Calculated properties

| formula | space group | case | method | remark | result |
|---|---|---|---|---|---|
| MgSrGe<sub>2</sub>O<sub>6</sub> | C2/c | holes | r2SCAN+SOC | The holes are so heavy that they may hop rather than move in bands, which the calculation assumes | highest power factor over relaxation time (300 K) 14 ×10¹⁰ W/(m K² s); highest power factor over relaxation time (600 K) 17 ×10¹⁰ W/(m K² s); highest power factor over relaxation time (900 K) 17 ×10¹⁰ W/(m K² s) |
| PbLi<sub>2</sub>GeS<sub>3</sub>Se | Cm | - | PET-MAD-S 1.6 (machine-learned potential) | - | lowest optical phonon at the zone centre (negative if imaginary) -31.41 cm⁻¹ |
| strontium sulfate | P6<sub>4</sub>22 | - | r2SCAN meta-GGA | - | electrons per atom (filled shells, S 3p) 1.2; band centre from the valence band top (filled shells, S 3p) -5.86 eV; electrons per atom (filled shells, O 2p) 5.0; band centre from the valence band top (filled shells, O 2p) -2.54 eV |
| SrCd(OH)2Cl2 | #156 | - | r2SCAN+rVV10 | - | electrons per atom (filled shells, Cl 3p) 5.7; band centre from the valence band top (filled shells, Cl 3p) -1.27 eV |
| SnNb<sub>8</sub> | Fmmm | - | r2SCAN+D3(BJ) | - | energy of formation -0.1 eV/atom |
| Cu<sub>2</sub>Rb<sub>3</sub>F<sub>6</sub> | I4/mmm | - | r2SCAN+U | - | unscreened plasma energy of free electrons 1.37 eV; least unscreened plasma energy over polarisations 0.00 eV; lowest plasmon 1.05 eV; interband onset 9.65 eV; width of clear window above plasmon 8.60 eV; sunlight absorbed by an opaque piece 89 % |
| SnIn<sub>5</sub>Pd<sub>6</sub> | Cmmm | - | r2SCAN meta-GGA | - | absorption of a small sphere in water (400 to 700 nm) 26 μm²/μm³; absorption of a small sphere in water (700 to 1350 nm) 4.9 μm²/μm³ |
| ZnTe | - | Hf migration by the interstitial mechanism, zinc-blende, charge +1, unpaired electrons: 3 | r2SCAN meta-GGA | The search reached its limit of time before it had tried every likely hop, so a lower path is likelier than usual; If the spin changes on the way, to 1 unpaired electrons, the barrier in r2SCAN could be as low as 0.99 eV; this method missed its lab check | migration barrier (in all three dimensions) 1.61 eV |
| PdKCsTe<sub>2</sub> | Imm2 | - | r2SCAN+rVV10 | - | mean Bader charge (Cs) 0.72 e; mean Bader charge (K) 0.80 e; mean Bader charge (Pd) -0.23 e; mean Bader charge (Te) -0.65 e |
| ordered GaP<sub>0.8</sub>Sb<sub>0.2</sub> | Imm2 | - | BLYP | - | volume 24 Å³/atom |
| Au<sub>5</sub>Mg<sub>4</sub>Sb | P4/mmm | - | r2SCAN meta-GGA | - | volume 18 Å³/atom |
| Pt<sub>2</sub>CoHf | I4/mmm | - | r2SCAN meta-GGA | - | volume 15 Å³/atom |
| In<sub>2</sub>Au<sub>4</sub>CuSr | R-3m | - | r2SCAN meta-GGA | - | energy of formation -0.4 eV/atom |
| melt-quenched amorphous lanthanum hafnium silicon zirconium oxide (La<sub>0.39</sub>Hf<sub>0.25</sub>Si<sub>0.24</sub>Zr<sub>0.12</sub>O<sub>1.805</sub>) | - | - | r2SCAN+rVV10 | a learned potential made the glass | density 6.080 g/cm³; Young's modulus 92.728 GPa; mean coordination of the cations 6.005; mean bond length 2.211 Å; formation energy -3.584 eV/atom |
| Ho<sub>2</sub>PmK<sub>3</sub>Se<sub>6</sub> | C2/m | - | r2SCAN+rVV10 | - | volume 29 Å³/atom |
| pseudowollastonite-type strontium germanate | C2/c | neutral O vacancy (V<sub>O</sub>), Wyckoff position 8f (0.05, 0.06, 0.9), in the O-rich limit | r2SCAN meta-GGA | - | unrelaxed formation energy 4.13 eV; change of net moment 0.0 μB |